Cr3B4 (space group Immm) | r²SCAN | RMS atomic displacement (Cr, a axis, 298 K) 0.053 Å | b-axis RMS displacement of Cr at 298 K 0.059 Å | square root of the c-axis mean-square displacement (MSD) of Cr at 298 K 0.049 Å | RMS atomic displacement (B, a axis, 298 K) 0.056 Å | b-axis RMS displacement of B at 298 K 0.067 Å | square root of the c-axis mean-square displacement (MSD) of B at 298 K 0.060 Å
BaPt2As (space group I-42d), -3% uniaxial strain along [110] | r²SCAN (remark: without LO-TO splitting) | top zone-centre optical mode 316 cm^-1
CdZnSe2 (space group Pmn2_1, orthorhombic), indium substituting for cadmium, at the chemical potential limit most favorable to the defect | r2SCAN+rVV10 with HSE06 band edges | formation energy at the VBM for charge state +1 -1.12 eV | formation energy at the VBM for charge state 0 0.71 eV | formation energy at the VBM for charge state -1 3.16 eV
LiMg2Ga (space group Fm-3m), dilute Cr solute | r²SCAN (remark: it replaces Mg; with a chemical potential of 0.0 eV for the replaced atom) | ΔH_sol (elemental solute reference) 0.33 eV
SrRhGe2Si (space group I4mm) | r²SCAN | ρλ product along the least favorable axis 20.1 ×10⁻¹⁶ Ω m²
Cu2SiS3 (space group Cmc21), +1.5% biaxial strain in the (010) plane | r²SCAN | cell parameter a 11.07 Å | b 6.278 Å | lattice constant c 6.133 Å | crystallographic density D_x 3.916 g cm⁻³ | average nearest-neighbor distance ⟨d_NN⟩ 2.181 Å | minimum first-shell coordination distance d_min of Cu 2.284 Å [observed: Cu2SiS3 (high-temperature form, Cmc21): a = 3.684, c = 6.004 Å (298 K, on the paper's own axes); unstrained Cu2SiS3 (high-temperature form, Cmc21): density 3.81 g/cm³]
SrBi3CuS6 (space group Pmc2_1, orthorhombic) | r2SCAN shifted to the HSE06 gap | theoretical onset energy in excess of the band gap E_g 0.05 eV | threshold energy for direct absorption of 10 per micrometer 2.43 eV | linear absorption coefficient (direct transitions, 589 nm) 3.8 per μm | ideal solar cell efficiency for a 0.5 μm thick absorber with direct absorption only 27.8 %
P63/m Ba4Ta2O9(0001) on P-3m1 La2O2Se(0001) | r2SCAN+rVV10 with HSE06 band edges | hole barrier from Ba4Ta2O9 into La2O2Se -1.82 eV | electron barrier from La2O2Se into Ba4Ta2O9 0.52 eV